We ran DFT-r2SCAN on Al3 Hf1 Ru1 (Pm-3m, #221) and found that its modulus of rigidity is 73.8 GPa, its Young's modulus is 190 GPa, its Poisson's ratio is 0.29, its D_calc is 7.45 g/cm³, its bulk modulus B is 151 GPa and its universal anisotropy index (5G_V/GR + KV/KR − 6) is 0.64. When As1 Bi2 O8 Sb1 (P2_1, #4) is calculated with DFT-HSE06, the computed minimum vertical gap between the valence and conduction bands is 4.11 eV. When Al1 Ga1 S6 Zn3 (R3m, #160) is calculated with BEEF-vdW, the E_f is -0.82 eV per atom. When Ga1 Sn3 Sr2 Zn4 (P-4m2, #115) is calculated with DFT-r2SCAN, the Re εr at 633 nm wavelength is 8.3 and the imaginary part of the dielectric function at 633 nm is 22. We ran DFT-r2SCAN on SmIrIn2 (Cmcm) and found that its mean Bader atomic volume of samarium is 19.6 Å³, its mean Bader atomic volume of iridium is 25.9 Å³ and its mean Bader atomic volume of indium is 22.0 Å³. When B1 Co1 La1 N1 (P4/nmm, #129) is calculated with DFT-PBEsol, the elastic stiffness coefficient c33 is 294.2 GPa, the elastic stiffness coefficient c44 is 70.39 GPa, the ν_VRH is 0.306, the longitudinal wave velocity of the polycrystalline aggregate is 6.188 km s⁻¹, the transverse elastic wave velocity in the polycrystal is 3.270 km s⁻¹ and the Debye temperature from elastic constants is 469.6 K. When BaSr2Ge4 (Immm) is calculated with DFT-r2SCAN (remark: metallic, and in good metals electrons carry most of the heat), the B/G is 1.40, the longitudinal elastic wave velocity (vl) is 4.08 km s⁻¹, the shear wave velocity is 2.47 km s⁻¹, the average speed of sound is 2.73 km s⁻¹, the Debye temperature is 266 K and the minimal lattice thermal conductivity (k_min) is 0.54 W/m-K. When Pd3 Sn2 (Ibam, #72) is calculated with DFT-r2SCAN, the E_f is -0.42 eV per atom. We ran DFT-HSE06 on O6 Pt2 Sn1 (C2/m, #12) and found that its volume is 13.2 A^3/atom. When Al3 Cu3 S5 Se1 (P31m, #157) is calculated with PET-OMat-S (machine-learned potential), the frequency of the lowest Γ-point optical mode (negative values denote imaginary frequencies) is 58.14 cm^-1. When Ba4 S3 Se1 (Cmmm, #65) is calculated with r2SCAN+rVV10, the Bader partial charge averaged over Ba sites is 1.46 e, the Bader partial charge averaged over Se sites is -1.43 e and the Bader partial charge averaged over S sites is -1.47 e. When Cd2 Co1 Sn1 (P6_3/mmc, #194) is calculated with DFT-PBEsol, the frequency of the lowest Γ-point optical mode (negative values denote imaginary frequencies) is 62.86 cm^-1. We ran DFT-r2SCAN on Ga1 Ge14 Sb1 (F-43m, #216) and found that its bulk modulus B is 66 GPa. When Co1 F2 O2 (P2/c, #13) is calculated with r2SCAN+U+rVV10, the mean force-constant self-term for Co is 217 N/m, the mean force-constant self-term for O is 404 N/m and the mean force-constant self-term for F is 120 N/m. When orthorhombic CdSnO3 is calculated with DFT-r2SCAN, the density-of-states mass of conduction electrons is 0.20 m_e, the conduction band effective density of states Nc at 300 K is 2.2e+18 cm^-3, the energy separation to the next conduction band is 3.61 eV, the hole eff. mass is 2.6 m_e, the effective hole mass for density of states calculations is 2.8 m_e and the valence band effective density of states Nv at 300 K is 1.2e+20 cm^-3. We ran DFT-r2SCAN on Hf3 O8 Ti1 (I-42m, #121) and found that its CBM effective mass is 3.70 m_e. When CuAu-type NbIr is calculated with DFT-r2SCAN, the E_f is -0.59 eV per atom. We ran DFT-r2SCAN on Ga1 Hf1 Ir4 Zn2 (P4/mmm, #123) and found that its Re εr at 633 nm wavelength is 8.5 and its imaginary part of the dielectric function at 633 nm is 16. We ran r2SCAN with HSE06 band edges on a missing Cu atom in As4 Cu6 Hg3 S12 (R3, #146) (Wyckoff position 9b at (0.03, 0.6, 0), most favourable chemical potential limit for the defect) and found that its formation energy (EF = Eg/2) is 0.03 eV. When C30H34 (P-1, #2) is calculated with r2SCAN+rVV10 shifted to the HSE06 gap, the refractive index at 589 nm in a direction 34° from the a axis is 1.59, the refractive index at 29° from [001] at a wavelength of 589 nm is 2.01 and the index of refraction at 21° to the b-axis for a wavelength of 589 nm is 2.39. Measurements on SiO2 (amorphous) find an electron mass of 0.5 m_e (film, tunnelling effective mass, thermally grown thin oxide, Fowler-Nordheim tunnelling). When SiO2 (P6322) (-2.4% uniaxial strain along [11-20]) is calculated with DFT (LDA), the CBM effective mass is 0.57 m_e. We ran DFT-r2SCAN on Mg4Ag5Ga2 (P2/m) and found that its electric field gradient (EFG) Vzz at gallium nuclei is 6.79 ×10²¹ V/m², its EFG asymmetry parameter η at the Ga site is 0.15, its absolute value of the nuclear quadrupole coupling constant of gallium is 28.1 MHz and its max. NQR freq. (Ga) is 14.1 MHz. When Ag2 Ba1 S2 Se2 Sn1 (C2, #5) is calculated with HSE06 + SOC, the S_undoped(600 K) is -157 uV/K and the S_undoped(900 K) is -78 uV/K. We ran r2SCAN+rVV10 on Ag1 Bi1 Sr1 (P6_3/mmc, #194) (remark: metallic, and in good metals electrons carry most of the heat) and found that its B/G is 1.62, its longitudinal elastic wave velocity (vl) is 3.24 km s⁻¹, its shear wave velocity is 1.89 km s⁻¹, its average speed of sound is 2.09 km s⁻¹, its Debye temperature is 202 K and its minimal lattice thermal conductivity (k_min) is 0.41 W/m-K. We ran r2SCAN+rVV10 on K4Y3ScS8 (R-3m) and found that its mn* parallel to the (001) plane is 0.69 m_e and its effective mass of electrons along the crystallographic c axis is 1.1 m_e. When P63/mcm Zr5Ge3(10-10) on Pnma LaGaO3(100) is calculated with r2SCAN+rVV10 with HSE06 band edges (remark: this method failed a lab check: a barrier's change between two metals on one substrate), the φBn is 1.83 eV and the φBp is 3.67 eV. When N1 Sc1 Sn1 Ti2 (P4/mmm, #123) is calculated with DFT-r2SCAN, the ε2^inter(0.5 eV) is 67, the ε2^inter(0.75 eV) is 39, the ε2^inter(1 eV) is 29, the ε2^inter(1.25 eV) is 23, the ε2^inter(1.5 eV) is 20 and the ε2^inter(2 eV) is 19. We ran DFT-r2SCAN on Hf3 N1 Sn1 (Cmcm, #63) and found that its bulk modulus B is 155 GPa. When Br2 Hg1 Pb1 (R-3m, #166) is calculated with r2SCAN+rVV10, the bromine 4p band centre (filled states only, valence band top at zero) is -2.69 eV. We ran DFT-r2SCAN on Al1 Sn2 Sr2 (Ibam, #72) and found that its unscreened Drude plasma energy is 2.52 eV, its lowest bare plasma energy over all polarisations is 1.39 eV, its ħω of the lowest plasmon is 11.63 eV, its opaque-surface solar absorptance α_sol is 58 %, its T_lum (film thickness 10 nm) is 34 % and its bandwidth of hyperbolic dispersion is 0.00 eV. When double perovskite Ba2ScTaO6 is calculated with DFT-r2SCAN (remark: without LO-TO splitting), the top zone-centre optical mode is 812 cm^-1. We ran DFT-r2SCAN on a Pt7Cu/ZnO(000-1) stack and found that its specific interfacial energy is 1.51 J m⁻².